First-principles data

compound & symmetry & system & functional & remark & result \\
\hline
orthorhombic Si$_{2}$ON$_{2}$ & Cmc2$_{1}$, no. 36 & antisite silicon on the nitrogen sublattice & r2SCAN with HSE06 band edges & further charges may be stable & transition level above valence band (+1/0) 1.66 eV; transition level below conduction band (+1/0) 4.95 eV; transition level above valence band (0/-1) 3.16 eV; transition level below conduction band (0/-1) 3.45 eV \\
trigonal calcium zinc arsenide (CaZn$_{2}$As$_{2}$) & P$\bar{3}$m1, no. 164 & antisite zinc on the arsenic sublattice & DD-RSH-CAM & - & transition level above valence band (+1/0) 0.51 eV; transition level below conduction band (+1/0) 0.85 eV; transition level above valence band (0/-1) 0.77 eV; transition level below conduction band (0/-1) 0.58 eV; transition level above valence band (-1/-2) 1.09 eV; transition level below conduction band (-1/-2) 0.27 eV \\
tetragonal Al$_{2}$GeSe & I$\bar{4}$2d, no. 122 & nitrogen-for-germanium substitution & HSE06 & - & transition level above valence band (+1/-1) 1.23 eV; transition level below conduction band (+1/-1) 0.58 eV \\
triclinic yttrium hafnium oxide (Y$_{4}$Hf$_{3}$O$_{12}$) & P$\bar{1}$, no. 2 & magnesium-for-yttrium substitution, Wyckoff site 2i, x = 0.11, y = 0.13, z = 0.4 & HSE06 & - & transition level above valence band (+1/-1) 1.16 eV; transition level below conduction band (+1/-1) 4.96 eV \\
rhombohedral ordered ZnTe$_{0.25}$Se$_{0.75}$ & R3m, no. 160 & vacant selenium site, Wyck. 3a, frac. coords. 0 0 0.56 & HSE06 & further charges may be stable & transition level above valence band (+2/0) 0.61 eV; transition level below conduction band (+2/0) 0.91 eV; transition level above valence band (0/-2) 1.46 eV; transition level below conduction band (0/-2) 0.06 eV \\
monoclinic RbZn$_{4}$(BO$_{3}$)$_{3}$ & P2/c, no. 13 & zinc interstitial & r2SCAN with HSE06 band edges & further charges may be stable & transition level above valence band (+2/0) 3.16 eV; transition level below conduction band (+2/0) 1.60 eV \\
triclinic Pb$_{2}$B$_{2}$O$_{5}$ & P1, no. 1 & lead interstitial & HSE06 & further charges may be stable & transition level above valence band (+2/+1) 2.15 eV; transition level below conduction band (+2/+1) 1.61 eV; transition level above valence band (+1/0) 2.69 eV; transition level below conduction band (+1/0) 1.07 eV \\
orthorhombic sodium gold antimonide (Na$_{2}$AuSb) & Cmcm, no. 63 & vacant antimony site & DD-RSH-CAM & - & transition level above valence band (+1/0) 0.80 eV; transition level below conduction band (+1/0) 0.00 eV \\